DFT results

compound & symmetry & functional & permittivity at 633 nm (ε1) & permittivity at 633 nm (ε2) \\
\hline
LaNiSi3 & I4mm & r2SCAN meta-GGA & 2.7 & 27 \\
Sc$_8$Te$_4$Se$_3$S & #166 & r2SCAN meta-GGA & -0.45 & 8.8 \\
ScMo2B2 & P4/mbm & r2SCAN meta-GGA & 8.9 & 31 \\
Cu$_9$Mg$_2$Ho & #194 & r2SCAN meta-GGA & -14 & 8.4 \\
SrMgPdSn2 & I-4m2 & r2SCAN meta-GGA & 2.1 & 14 \\
Pt$_7$Hf & #139 & r2SCAN meta-GGA & -7.7 & 30 \\
Ga$_9$Co$_2$Ba & #191 & r2SCAN meta-GGA & -2.0 & 36 \\
Cu$_2$YSi$_2$ & #129 & r2SCAN meta-GGA & 2.5 & 18 \\
LaY3Ag4 & P4/mmm & r2SCAN meta-GGA & -4.1 & 8.3 \\
Cu$_2$LaCa$_2$Ge$_2$ & #166 & r2SCAN+rVV10 & 0.48 & 10 \\
Ga$_4$Rh$_2$Mg$_3$ & #12 & r2SCAN meta-GGA & -3.2 & 13 \\
In$_4$IrMg & #140 & r2SCAN meta-GGA & 4.1 & 17 \\
AlZrIr$_2$ & #139 & r2SCAN meta-GGA & 17 & 14 \\
LaMgRh & Pnma & r2SCAN meta-GGA & 1.1 & 20 \\
ZnRh$_5$Mg$_2$As$_2$ & #127 & r2SCAN meta-GGA & -3.0 & 16 \\
Ag$_2$BaSiTe$_4$ & #23 & r2SCAN+rVV10 & 12 & 1.4 \\
AlMg$_{14}$Ca & #38 & r2SCAN meta-GGA & -28 & 10 \\
Sc$_3$YCa$_3$Te$_8$ & #166 & r2SCAN+rVV10 & 9.2 & 2.2 \\
Al$_3$Ag$_3$Mg & #148 & r2SCAN meta-GGA & 6.2 & 16 \\
BiLa$_2$Sb$_4$ & #115 & r2SCAN+rVV10 & 5.0 & 16 \\
PdSrBaSi$_3$ & #69 & r2SCAN meta-GGA & 1.5 & 7.5 \\
CsCr3F9 & P6/mmm & r2SCAN+U & 1.2 & 0.12 \\
SnNi$_{12}$Sb$_3$ & #123 & r2SCAN meta-GGA & -11 & 19 \\
Ga$_3$CuHf$_4$ & #25 & r2SCAN meta-GGA & -3.8 & 12 \\
Bi$_2$PtTe & #166 & r2SCAN+rVV10 & -28 & 21 \\
AlCuMg$_2$ & #99 & r2SCAN meta-GGA & -27 & 21 \\
ScPd3Sn & Cmcm & r2SCAN meta-GGA & 1.7 & 14 \\
NdRh2Ge2 & I4/mmm & r2SCAN meta-GGA & -0.45 & 16 \\
Y2RuRhAl & Imm2 & r2SCAN meta-GGA & 2.4 & 16 \\
Ga$_3$FeTa$_2$ & #194 & r2SCAN meta-GGA & 5.1 & 19 \\
IrCo$_3$ & #221 & r2SCAN meta-GGA & -7.3 & 28 \\
SrCa5Ga6 & Cmmm & r2SCAN meta-GGA & -12 & 11 \\